Calculated properties

Crystal  Symmetry  System  Method  Remark  Result
La$_2$PtZn$_4$Ga$_3$  P$\bar{4}$m2, no. 115  -  r²SCAN  -  states at Fermi level with spin-orbit coupling 0.52 per eV per atom
PbMgO$_3$  R3c, no. 161  at 300 K  r²SCAN  -  lattice thermal conductivity (a) 10 W/(m K); lattice thermal conductivity (b) 10 W/(m K); lattice thermal conductivity (c) 12 W/(m K)
Ti$_2$SiC MAX phase  -  -  HSE  -  density of states within about 0.2 eV of the Fermi level 0.281 states/eV per atom
HfZr$_2$Au  P4/mmm, no. 123  -  HISS  -  lowest optical phonon at the zone centre (negative if imaginary) 76.29 cm⁻¹
LaRh$_3$P$_2$  C2/m, no. 12  -  r²SCAN  -  mean Bader basin volume (La) 19.0 Å³; mean Bader basin volume (Rh) 16.1 Å³; mean Bader basin volume (P) 15.0 Å³
Ba3CaSn3  Cmcm  -  r²SCAN  -  elastic constant (C44) 19.0 GPa; elastic constant (C55) 23.7 GPa; elastic constant (C66) 18.2 GPa
Ni$_2$ScTaO$_6$  R3, no. 146  -  r²SCAN+U  -  gap slope with pressure -2.3 meV/GPa; computed gap slope with log volume 0.43 eV; computed least direct gap slope with log volume 0.19 eV; log moment slope with log volume 0.10; hydrostatic bulk modulus 192 GPa
LiNb3O8  C2/c  at 300 K  r²SCAN  -  lattice thermal conductivity 2.6 W/(m K); isotopically pure lattice thermal conductivity 2.6 W/(m K); lattice thermal conductivity in 100 nm grains 2.2 W/(m K); lattice thermal diffusivity 0.95 mm²/s; isochoric heat capacity 2.71 MJ/(m³ K); heat capacity weighted anharmonic linewidth percent of frequency 4.4
BaSb$_2$Se$_4$  P2$_1$/c, no. 14  Sn$_{\mathrm{Sb}}$ defect, site 4e at 0.4 0.03 0.59  r²SCAN+rVV10 with HSE06 band edges  further charges may be stable  transition level above valence band (+1/-1) 0.51 eV; transition level below conduction band (+1/-1) 1.14 eV
Hf$_2$CuGe$_4$  Cmcm, no. 63  -  r²SCAN  metallic, and in good metals electrons carry most of the heat  electronic thermal conductivity by Wiedemann Franz at 300 K 28 W/(m K); bulk over shear modulus 1.60; longitudinal sound speed 4.82 km/s; transverse sound speed 2.82 km/s; mean sound speed 3.12 km/s; Debye temperature 363 K; minimum lattice thermal conductivity 0.89 W/(m K)
Cd(VO)$_2$(PO$_4$)$_2$  Fdd2, no. 43  -  r²SCAN+U shifted to the HSE06 gap  -  onset of direct absorption at 1 per μm 3.35 eV; computed onset above band gap 0.14 eV; onset of direct absorption at 10 per μm 4.76 eV; direct absorption at 589 nm 0.00 per μm; efficiency of an ideal solar cell 0.5 μm thick by direct absorption 1.7 %
HfO$_2$  -  interstitial S (S$_{\mathrm{i}}$) diffusion, monoclinic, charge state +2  CCSD(T) embedded in RPA+  this method missed its lab check  migration barrier (within the (1 0 0) plane) 2.61 eV
LaAuN  I4/mmm, no. 139  -  r²SCAN  -  r2SCAN gap without the coupling 0.43 eV
Ba$_2$CdNpO$_6$  P2$_1$/c, no. 14  -  r²SCAN  -  electron density of states mass 11 m_e; effective density of conduction states at 300 K 9.4e+20 per cm³; distance to the next conduction band of its spin 0.00 eV; hole density of states mass 35 m_e; effective density of valence states at 300 K 5.3e+21 per cm³; distance to the next valence band of its spin 0.26 eV
CsCaMnBr5  C2/c  -  r²SCAN+U+rVV10  -  energy above hull 67 meV/atom; density 3.56 g/cm³
potarite (PdHg)  P4/mmm  -  GGA-PBEsol  -  lowest optical phonon at the zone centre (negative if imaginary) 125.7 cm⁻¹